First-principles data

orthorhombic ScGaAlN₃ in Cmc2₁, V_N⁰ (next to 2 Al and 2 Ga), 24 atoms per supercell, pure elements as reference by HSE06 hybrid DFT (remark: doubtful: it includes the strain energy of another functional's geometry) => formation energy 4.59 eV
tetragonal NaCdSb in P4/nmm, V_Cd⁰, 24 atoms per supercell, pure elements as reference by r2SCAN meta-GGA (remark: doubtful) => formation energy 1.01 eV
tetragonal dimanganese boride, V_B⁰, B-rich by r2SCAN meta-GGA => formation energy 1.76 eV
PtSnNb₂S₈, Pt_Nb⁰ (site 2 of 2) in a sheet, 36 atoms per supercell, pure elements as reference by mBEEF (remark: doubtful: it includes the strain energy of another functional's geometry) => formation energy 2.16 eV
cubic Zn₃Sb₄O₆F₆ in I-43m, V_Zn⁰, Zn-rich by r2SCAN meta-GGA => formation energy 4.48 eV
orthorhombic Hf₂SnGeO₈ in Cmm2, Ge_Sn⁰, 48 atoms per supercell, pure elements as reference by r2SCAN+SOC (remark: doubtful: it includes the strain energy of another functional's geometry) => formation energy 0.61 eV
tetragonal bismuth copper oxyselenide (BiCuOSe) in P4/nmm, V_O⁰, O-rich by r2SCAN meta-GGA => formation energy 3.63 eV
TiRuRhZn in P4mm, neutral Ti vacancy, 32-atom cell, from the pure elements by r2SCAN meta-GGA => formation energy 4.97 eV
rhombohedral Al₇Sb₅Te₃ in R3m, V_Al⁰, Al-rich by r2SCAN+rVV10 => formation energy 2.11 eV
monoclinic Na₄CaPbIn₂SeS₇ in Pm, V_In⁰, In-rich by r2SCAN meta-GGA => formation energy 3.77 eV
MgNb2S4 in Pnnm, neutral H interstitial, 28-atom cell, from the pure elements by MACE-MPA-0+D3(BJ) (machine-learned potential) => formation energy -0.31 eV
hexagonal LiBeAs in P6₃mc, V_Be⁰, 72 atoms per supercell, pure elements as reference by GGA-PBEsol => formation energy 1.06 eV
trigonal Mg₄Nb₂O₉ in P-3c1, V_Mg⁰, 4d (1/3, 2/3, z) with z = 0.31, Mg-rich chemical potentials by r2SCAN meta-GGA => formation energy 9.01 eV
orthorhombic copper(I) sulfate (Cu₂SO₄) in Fddd, V_O⁰, O-rich by r2SCAN+rVV10 => formation energy 2.69 eV
trigonal TiVInC in P-3m1, v_C⁰ (next to 6 V), 32 atoms per supercell, pure elements as reference by r2SCAN+D3(BJ) => formation energy 2.87 eV
Au9CuIn2 in P4/mmm, neutral In-on-Au antisite (site 4 of 4), 24-atom cell, from the pure elements by r2SCAN+SOC (remark: doubtful: it includes the strain energy of another functional's geometry) => formation energy -0.04 eV
Cr3WMo2C6 in P3m1, neutral C vacancy (site 2 of 6), 48-atom cell, from the pure elements by GGA-PBEsol => formation energy 2.17 eV
orthorhombic TaMoO₄ in Cmmm, V_Mo⁰, Mo-rich by r2SCAN+U => formation energy 3.56 eV
tetragonal Sr₂Ir₄InGe₃ in P-4m2, V_Ir⁰ (site 2 of 3), 30 atoms per supercell, pure elements as reference by BEEF-vdW (remark: doubtful: it includes the strain energy of another functional's geometry) => formation energy 1.14 eV
tetragonal Sr₂CuGaO₃S in P4/nmm, V_Cu⁰, Cu-rich by r2SCAN meta-GGA => formation energy 0.13 eV
monoclinic Pd₇In₃ in C2/m, V_Pd⁰ (site 1 of 4), 30-atom supercell, Pd-rich conditions by PET-MAD-S 1.6 (machine-learned potential) => formation energy 1.32 eV
tetragonal Cd₄ZnSeTe₄ in I-4m2, Te_Cd⁰ (next to 2 Se and 2 Te), 30 atoms per supercell, pure elements as reference by HSE06 hybrid DFT => formation energy 3.08 eV
monoclinic Ag₂Te₃Mo₃O₁₆ in C2, V_O⁰ (site 6 of 8), 24 atoms per supercell, pure elements as reference by LAK (remark: doubtful: it includes the strain energy of another functional's geometry) => formation energy 2.86 eV
Sn2Ge2SSe7 in P3m1, neutral Se vacancy (site 6 of 7), 36-atom cell, from the pure elements by DFT-LDA (remark: doubtful: it includes the strain energy of another functional's geometry) => formation energy 1.20 eV